1. triclinic ZnRb₂P₂Se₆ [P1̄, #2]: r²SCAN+rVV10 shifted to the HSE06 gap n(0) 2.31, electronic contribution to the dielectric constant 5.33, RI at 589 nm 2.46, Δn(λ → ∞) 0.202, 589 nm birefringence 0.235, Abbe number (ν_d) 11
2. cubic ScTlCs₂F₆ [Fm3̄m, #225]: r²SCAN shifted to the HSE06 gap+SOC n(0) 1.61, electronic contribution to the dielectric constant 2.60, RI at 589 nm 1.63, Abbe number (ν_d) 44, direct-transition absorption onset at α = 1 × 10⁴ cm⁻¹ 6.02 eV, calculated energy difference ΔE (absorption onset minus band gap) 0.11 eV
3. monoclinic PuNaO₂ [C2/c, #15]: r²SCAN shifted to the HSE06 gap n(0) 2.24, electronic contribution to the dielectric constant 5.00, RI at 589 nm 2.83, Δn(λ → ∞) 0.285, 589 nm birefringence 0.827, direct-transition absorption onset at α = 1 × 10⁴ cm⁻¹ 2.05 eV
4. CsYMgI6 [P312]: r²SCAN shifted to the HSE06 gap+SOC n(0) 1.87, electronic contribution to the dielectric constant 3.50, RI at 589 nm 1.93, Δn(λ → ∞) 0.026, 589 nm birefringence 0.035, Abbe number (ν_d) 19
5. CsLiP2O6 [Fdd2]: r²SCAN shifted to the HSE06 gap n(0) 1.55, electronic contribution to the dielectric constant 2.41, RI at 589 nm 1.56, Δn(λ → ∞) 0.010, 589 nm birefringence 0.010, Abbe number (ν_d) 80
6. Rb2NbOCl5 [I4mm]: r²SCAN+rVV10 shifted to the HSE06 gap n(0) 1.82, electronic contribution to the dielectric constant 3.30, RI at 589 nm 1.87, Δn(λ → ∞) 0.037, 589 nm birefringence 0.061, Abbe number (ν_d) 21
7. monoclinic RbPH₂ [C2/c, #15]: r²SCAN shifted to the HSE06 gap n(0) 1.76, electronic contribution to the dielectric constant 3.11, RI at 589 nm 1.84, Δn(λ → ∞) 0.094, 589 nm birefringence 0.149, Abbe number (ν_d) 13
8. monoclinic Rb₄CsP₄ [C2/m, #12]: r²SCAN+rVV10 shifted to the HSE06 gap n(0) 2.72, electronic contribution to the dielectric constant 7.40, RI at 589 nm 2.19, Δn(λ → ∞) 0.773, 589 nm birefringence 0.350, direct-transition absorption onset at α = 1 × 10⁴ cm⁻¹ 0.91 eV